Computed values

When Fe₄PdRu₇Sn₄ (space group P4̄3m) is calculated with r2SCAN meta-GGA, the cell volume is 238.6 Å³ and the number of formula units Z is 1.
We ran MS2 on L12 Cu₃Pd and found that its cell volume (Z = 1) is 48.84 Å³ and its volume per atom is 12.21 Å³.
We ran PET-OMat-S (machine-learned potential) on HfSTe (space group F-43m) and found that its cell volume is 1355 Å³ and its number of formula units Z is 16.
When Pb6SSe3Te2 (space group Pm) is calculated with GGA-PBEsol, the cell volume is 354.3 Å³, the number of formula units Z is 1 and the volume per atom is 29.52 Å³.
We ran WC on PtAg3 (space group Pm-3m) and found that its cell volume is 65.37 Å³ and its number of formula units Z is 1.
We ran PET-OMat-S (machine-learned potential) on Ca3MgCu2 (space group P4/mmm) and found that its cell volume is 151.7 Å³ and its number of atoms in the cell is 6.
When BaCdCu₄O₆ (space group Pmm2) is calculated with r2SCAN meta-GGA, the cell volume is 161.1 Å³ and the number of atoms in the cell is 12.
We ran r2SCAN meta-GGA on S₃SeSn₄ (space group Pmmm) and found that its cell volume is 200.9 Å³ and its number of atoms in the cell is 8.
We ran r2SCAN meta-GGA on Al₃CuGe₂La₃ (space group P6̄2m) and found that its cell volume is 204.1 Å³, its number of formula units Z is 1 and its volume per atom is 22.68 Å³.
We ran MACE-MPA-0 (machine-learned potential) on MgHg2Zn4O7 (space group R3m) and found that its cell volume (hexagonal axes, 42 atoms) is 582.2 Å³.
We ran MACE-MPA-0 (machine-learned potential) on Mn₃SSe₂ (space group C2/m) and found that its cell volume (12 atoms) is 229.6 Å³ and its volume per atom is 19.13 Å³.
We ran vdW-DF-C09 on Pd2BC2 (space group I4/mmm) and found that its cell volume is 103.0 Å³, its number of formula units Z is 2 and its volume per atom is 10.30 Å³.
We ran PBE+U on half-Heusler MnNiSb (space group F4̄3m) and found that its cell volume (Z = 4) is 221.3 Å³.
When NbO₆ScSr₂ (space group I4/mmm) is calculated with SevenNet-l3i5+D3(BJ) (machine-learned potential), the cell volume (40 atoms) is 540.0 Å³.
When ilmenite-type ZnTiO3 (space group R-3) is calculated with PET-OMAD-S (machine-learned potential), the cell volume (hexagonal axes) is 307.0 Å³ and the number of atoms in the cell is 30.
When Cu₂Ga₂SeTe₃ (space group C2) is calculated with r2SCAN+rVV10, the cell volume is 408.8 Å³, the number of formula units Z is 2 and the volume per atom is 25.55 Å³.
We ran r2SCAN+rVV10 on FeSi2 (space group Fm-3m) and found that its cell volume (12 atoms) is 152.0 Å³.
We ran MACE-MPA-0+D3(BJ) (machine-learned potential) on MgCaO2 (space group R-3m) and found that its cell volume (hexagonal axes) is 137.5 Å³ and its number of formula units Z is 3.
We ran r2SCAN meta-GGA on CaLaFe3O7 (space group P21) and found that its cell volume (Z = 2) is 335.5 Å³.
We ran GGA-PBE on Cd₂HgS₃ (space group P6₃mc) and found that its cell volume (12 atoms) is 316.8 Å³.
When B19 PdTi (space group Pmma) is calculated with r2SCAN meta-GGA, the cell volume (4 atoms) is 62.12 Å³.
We ran r2SCAN+rVV10 on AgCsI₂ (space group Pcca) and found that its cell volume (16 atoms) is 670.1 Å³.
When CaLiO₆TaTi (space group P4₂/n) is calculated with r2SCAN meta-GGA, the cell volume is 434.0 Å³, the number of formula units Z is 4 and the volume per atom is 10.85 Å³.
We ran MEAM (force field) on CoFe₂Ni (space group P4/mmm) and found that its cell volume (4 atoms) is 46.23 Å³.